Calculated properties

## potassium phosphide in Fm-3m
GGA-PBEsol results
softest optical mode frequency at q = 0 (negative if unstable): 78.41 cm^-1

## CrZn in Pm-3m
GGA-PBE results
formation energy from the elements: 0.22 eV per atom

## bismuth telluroiodide in P3m1, atomically thin sheet, 1 layer
PBE+D3(BJ) results
cleaving energy: 0.31 J/m2

## magnesium germanium nitride in P3m1, -0.8% biaxial strain in the (0001) plane
GGA-PBEsol results
softest optical mode frequency at q = 0 (negative if unstable): 151.5 cm^-1
isotropic average of the lattice thermal conductivity tensor at room temperature: 59.31 W m⁻¹ K⁻¹
in-plane (⊥ c) lattice thermal conductivity at room temperature: 68.35 W m⁻¹ K⁻¹
lattice thermal conductivity parallel to c (300 K): 41.22 W m⁻¹ K⁻¹
κl,avg (300 K, no isotope scattering): 66.99 W m⁻¹ K⁻¹

## antifluorite Na2Se in Fm-3m, +2% biaxial strain in the (001) plane
GGA-PBEsol results
G_VRH: 14.68 GPa
polycrystalline Young's modulus (Hill): 36.13 GPa
E(ε) − E(0): 3.206 meV per atom
average in-plane stress (tensile positive): 0.978 GPa
Voigt-Reuss-Hill Poisson ratio ν_VRH: 0.230

## Ti4MoB2 in Cmmm
r²SCAN results
formation energy from the elements: -0.50 eV per atom

## chalcopyrite AgInS2 in I-42d
PET-OMAD-S (machine-learned potential) results
softest optical mode frequency at q = 0 (negative if unstable): 34.34 cm^-1

## TaReOs in Ama2
GGA-PBE results
net magnetization: 0.00 Bohr magnetons per atom

## Sr3PbSe4 in Pm-3m
GGA-PBEsol results
remark: doubtful
mean electronic dielectric constant ε∞: 7.865
orientationally averaged refractive index in the long-wavelength limit: 2.804

## WIrGa in F-43m
r²SCAN+D4 results
volumetric mass density: 14.50 g/cc
formation energy ΔEcp relative to the most competing phases: 127 meV per atom

## rhombohedral Al4C3 in R-3m, at 20 GPa
GGA-PBE results
electron effective mass m*: 0.34 m_e

## rock-salt PrN in Fm-3m
r²SCAN results
volumetric mass density: 7.25 g/cc
formation energy ΔEcp relative to the most competing phases: -238 meV per atom
measured: density 7.46 g/cm³ (cubic, 298 K)

## La2BiH3 in C2/m
HSE results
net magnetization: 0.00 Bohr magnetons per atom

## Ti3Sb in Pm-3n
GGA-PBEsol results
formation energy from the elements: -0.44 eV per atom

## barium thioaluminate in Ama2
HSE results
theoretical smallest direct band-gap energy Eg,dir: 4.78 eV
measured: BaAl2S4 (cubic, Pa-3): band gap 4.1 eV

## Ge3Si in P-4m2, +3% biaxial strain in the (001) plane
Tersoff (force field) results
E(ε) − E(0): 17.88 meV per atom
average in-plane stress (tensile positive): 4.185 GPa

## rock-salt TiN in Fm-3m
r²SCAN results
formation energy from the elements: -1.92 eV per atom
measured: formation enthalpy -336.6 kJ/mol (NaCl type)

## LiMgAgC4 in C2
r²SCAN results
volume per atom: 14.9 Å3/atom

## scandium oxychloride in R-3m
r²SCAN+rVV10 results
volumetric mass density: 3.29 g/cc
formation energy ΔEcp relative to the most competing phases: -55 meV per atom
cohesive energy: 6.14 eV per atom

## SrZn2Si2O7 in Cmcm
r²SCAN results
volumetric mass density: 4.00 g/cc
formation energy ΔEcp relative to the most competing phases: 9 meV per atom
cohesive energy: 5.51 eV per atom

## B2 AlIr in Pm-3m
PET-OMAD-S (machine-learned potential) results
G_VRH: 113.7 GPa
polycrystalline Young's modulus (Hill): 292.3 GPa
stiffness matrix element C11: 349.7 GPa
stiffness matrix element C12: 165.8 GPa
stiffness matrix element C44: 131.0 GPa
Voigt-Reuss-Hill Poisson ratio ν_VRH: 0.285

## zinc chromite in Fd-3m
HSE results
theoretical smallest direct band-gap energy Eg,dir: 4.60 eV

## defect chalcopyrite HgAl2Te4
r²SCAN results
hole effective mass (harmonic mean over directions): 0.281 m_e

## LaNiSb in P63/mmc
PBEsol, at 300 K with vibrations results
V(300 K) from PBEsol including phonons: 23.17 Å3/atom